First-principles data

formula	symmetry	system	method	remark	result
BaHf(BO3)2	R-3c	Hf on Ba's site	DD-RSH-CAM	-	(+/2+) defect level above the top of the valence band 5.39 eV; (+/2+) defect level below the bottom of the conduction band 3.29 eV; (0/+) defect level above the top of the valence band 6.24 eV; (0/+) defect level below the bottom of the conduction band 2.44 eV; (−/0) defect level above the top of the valence band 6.74 eV; (−/0) defect level below the bottom of the conduction band 1.94 eV
AgHg2GaS4	I-42m, No. 121	Ga(Hg) center	HSE06	-	(0/+) defect level above the top of the valence band 1.19 eV; (0/+) defect level below the bottom of the conduction band 0.00 eV
In2MoO4(TeO3)2	P21/c	interstitial H	HSE06	-	(0/+) defect level above the top of the valence band 2.57 eV; (0/+) defect level below the bottom of the conduction band 1.35 eV
hexagonal La2O3	P-3m1	Sr on La's site next to Sr on La's site	HSE06	the host may rearrange around Sr_La–Sr_La(+1); a lower state of Sr_La–Sr_La(+1) may be missing; the host may rearrange around Sr_La–Sr_La(0)	(0/+) defect level above the top of the valence band 0.54 eV; (0/+) defect level below the bottom of the conduction band 4.76 eV
monoclinic HfO2	P21/c	Ba on Hf's site next to Sc on Hf's site	PBE0	the host may rearrange around Ba_Hf–Sc_Hf(0); the host may rearrange around Ba_Hf–Sc_Hf(-1)	(−/0) defect level above the top of the valence band 1.22 eV
Y3ScO6	Ia-3	interstitial Sc	HSE06	-	(2+/3+) defect level above the top of the valence band 3.83 eV; (2+/3+) defect level below the bottom of the conduction band 1.54 eV; (+/2+) defect level above the top of the valence band 4.57 eV; (+/2+) defect level below the bottom of the conduction band 0.80 eV; (0/+) defect level above the top of the valence band 4.65 eV; (0/+) defect level below the bottom of the conduction band 0.72 eV
alpha-copper indium diselenide	-	Sn(In) center	r²SCAN with HSE06 band edges	further charges may be stable	(0/+) defect level above the top of the valence band 0.75 eV; (0/+) defect level below the bottom of the conduction band 0.01 eV